First-principles data

According to r2SCAN, CaScPd (space group No. 129) has a V_zz(Ca) of -1.02 ×10²¹ V/m², a Ca-site field-gradient asymmetry parameter of 0.00, a magnitude of the Ca quadrupole coupling constant of 1.01 MHz, a highest Ca NQR frequency of 0.216 MHz, a V_zz(Sc) of 1.02 ×10²¹ V/m² and a Sc-site field-gradient asymmetry parameter of 0.00.
At the HSE06 with spin–orbit coupling level, holes in Sc3GaC (space group No. 221) shows a S (300 K, doping 1e+18 cm⁻³) of -31 μV/K, a S (300 K, doping 1e+19 cm⁻³) of -30 μV/K, a S (300 K, doping 1e+20 cm⁻³) of -5 μV/K and a S (300 K, doping 1e+21 cm⁻³) of 41 μV/K.
At the r2SCAN level, YScZn4 (space group No. 191) shows an imaginary dielectric function ε_2 (interband only) at 0.5 eV of 49, an imaginary dielectric function ε_2 (interband only) at 0.75 eV of 58, an imaginary dielectric function ε_2 (interband only) at 1 eV of 30, an imaginary dielectric function ε_2 (interband only) at 1.25 eV of 22, an imaginary dielectric function ε_2 (interband only) at 1.5 eV of 18 and an imaginary dielectric function ε_2 (interband only) at 2 eV of 11.
According to r2SCAN, ErCoGa (space group Pnma) has a ratio of absorption cross-section to particle volume for a small sphere suspended in water at wavelengths of 400 to 700 nm of 16 μm²/μm³ and a ratio of absorption cross-section to particle volume for a small sphere suspended in water at wavelengths of 700 to 1350 nm of 6.2 μm²/μm³.
According to Boltzmann equation in r²SCAN+rVV10, Zn2Sn2SbP3 (space group C2) has a relative coherence contribution to the lattice thermal conductivity at 300 K (BTE, r2SCAN) of 0.32 %, a ratio of κ_L in the most conductive direction to that in the least conductive at 300 K (Boltzmann transport, r²SCAN) of 1.15, a κ_lat along the lowest-conductivity axis (T = 300 K, BTE, r²SCAN) of 17.46 W m⁻¹ K⁻¹, a mean relative phonon linewidth at 300 K (BTE, r2SCAN) of 0.52 % and a direction-averaged lattice thermal conductivity κ_L at 300 K from dispersion-corrected r2SCAN of 18.4 W m⁻¹ K⁻¹.
According to r2SCAN, Cu2AuSiSe4 (space group No. 121) has a ⟨V_Bader⟩(Cu) of 14.7 Å^3, a ⟨V_Bader⟩(Au) of 25.4 Å^3, a ⟨V_Bader⟩(Si) of 9.4 Å^3 and a ⟨V_Bader⟩(Se) of 27.3 Å^3.
According to r2SCAN, W3CrB2 (space group Fmm2) has a DOS at E_F of 0.63 per eV per atom.
At the PET-OMat-S (machine-learned potential) level, Sc3N2 (space group No. 164) (under biaxial strain of +1.5% in the (0001) plane, other dimensions fixed) shows a lowest ω_opt(Γ) (< 0 if imaginary) of 139.5 cm-1.
According to r²SCAN+rVV10, the RuAl (110)/MgSiN2 (100) interface (remark: this method failed its lab check) has a work of separation of 2.19 J m-2, an adhesion work (no more than twice the surface energy of the metal) of 2.19 J m-2 and an equilibrium wetting angle θ_eq of 101 deg.
At the MACE-MPA-0 (machine-learned potential) level, NbTi2SiC4 (space group No. 156) shows a second-order elastic constant C44 of 45.59 GPa, a Poisson's ratio (Hill) of 0.350, a longitudinal sound velocity v_l (polycrystalline) of 7.202 km/s, a speed of sound (shear waves, polycrystal) of 3.460 km/s and an elastic Debye temperature θ_D of 494.3 K.
At the HSE06 level, the (100) surface plane of SrLaO2(O2) (space group No. 8) (top layer O, then O, O and Sr, from the bulk band edges) shows a surface ionisation energy of 6.13 eV.
At the r2SCAN level, Hf5Ru4Pd (space group P4/mmm) shows a ρλ along the worst axis of 16.7 ×10⁻¹⁶ Ω m².
At the HSE06 level, an Al–H defect pair (Al_Si–H_i) in sinoite (disilicon dinitride oxide) (remark: shallow levels aren't counted) shows a q_max (most positive stable charge) of 1 e and a min. stable charge state of -2 e.
According to r²SCAN+rVV10, Sn2PtSe6 (space group No. 12) has a shortest Sn–X distance (X in the first shell) of 2.694 Å and a longest Sn–X distance (X = first-shell neighbor) of 2.726 Å.
At the r2SCAN level, Ca3Cu6Si2 (space group Im-3m) shows a bulk modulus of 81 GPa.
According to r²SCAN with spin–orbit coupling, holes in calcium boride (space group No. 221) (remark: The undoped crystal's own electrons and holes change the coefficient by 10 μV/K or more up to 10²⁰ per cm³ at 300 K, up to 10²⁰ at 600 K and up to 10²⁰ at 900 K, and the second set's often at heavier doping and lower temperature too. Those values hang on the overlap, and on giving electrons and holes the same relaxation time. r2SCAN can close a real gap. HSE06 gives these bands a gap of 0.37 eV) has a (PF/τ)_max (600 K, abs(S) ≥ 100 μV/K) of 34 ×10¹⁰ W/(m K² s) and a (PF/τ)_max (900 K, abs(S) ≥ 100 μV/K) of 64 ×10¹⁰ W/(m K² s).
At the r2SCAN level, Bi6Mo2TeO18 (space group No. 7) shows a ρ of 8.38 g/cc, an energy above the convex hull of competing phases of 16 meV per atom and a cohesive energy per atom of 4.47 eV atom⁻¹.
At the PBEsol level, ScTlS2 (space group No. 166) shows an elastic Debye temperature θ_D of 280.7 K.
At the r²SCAN+rVV10 level, Ti3S2Te4 (space group No. 156) shows a lowest ω_opt(Γ) (< 0 if imaginary) of 20.36 cm-1.
At the vdW-DF2 level, a sheet of ordered InTe0.5Se0.5 (space group No. 186) (1-layer slab) shows a cleavage energy of 0.22 J m-2.
According to r2SCAN, AgReO4 (space group Pmn21) has an electron band mass of 2.80 m_0.
According to SevenNet-l3i5 (machine-learned potential), Fe7Pd (space group No. 166) has a bulk modulus of 231 GPa.
According to revTPSS, SnSbO2I (space group No. 107) has an electron band mass of 0.26 m_0.
At the r²SCAN+rVV10 with HSE06 band edges level, C2/c SnNb2O6 (100) on a R-3m Sr3V2O8 (0001) substrate shows a valence band discontinuity ΔE_v (positive if higher in SnNb2O6) of 1.61 eV and a conduction band discontinuity ΔE_c (positive if higher in SnNb2O6) of -1.14 eV.
At the r²SCAN with HSE06 band edges level, Nb substituting for Si (NbSi) in ordered BeSiAs1.5P0.5 (space group No. 5) shows a (1+/0) donor level above the valence band of 0.47 eV, a (1+/0) donor level below the conduction band of 1.13 eV, a (0/1-) acceptor level above the valence band of 1.24 eV and a (0/1-) acceptor level below the conduction band of 0.36 eV.
According to r2SCAN, Pd2Au3Sn2 (space group No. 12) has an energy width ΔE of the hyperbolic window of 0.00 eV and an average interband ε₂ between 800 and 2500 nm of 55.
At the r²SCAN+rVV10 level, a film of I41/amd YSi2 (103) on R-3m Bi2Te2Se (0001) (remark: this method failed a lab check: work of separation) shows a work of separation of 0.437 J m-2.
According to PBEsol, MgAl2TiO6 (space group R3) (-2.4% uniaxial strain along [0001]) has a lowest ω_opt(Γ) (< 0 if imaginary) of 250.1 cm-1.
At the r2SCAN level, Ba2PdCu (space group No. 11) shows a ρλ along the worst axis of 27.0 ×10⁻¹⁶ Ω m².
According to r2SCAN, Sc2Pd2Si (space group C2/c) has a reflectivity (450 nm) of 42 %, a reflectivity (550 nm) of 49 %, a reflectivity (633 nm) of 56 % and a reflectivity (650 nm) of 57 %.
At the r²SCAN+rVV10 level, SrIn2SnCl6 (space group No. 146) shows a n(In 5s) per atom summed over filled states of 1.9, an occupied In 5s band center relative to the valence band maximum of -2.09 eV, a n(In 5p) per atom summed over filled states of 0.9, a n(Sn 5s) per atom summed over filled states of 1.9, an occupied Sn 5s band center relative to the valence band maximum of -4.84 eV and a n(Sn 5p) per atom summed over filled states of 1.3.
According to r2SCAN, KAcTe2 (space group No. 194) has an average volume per atom of 42.1 Å3/atom.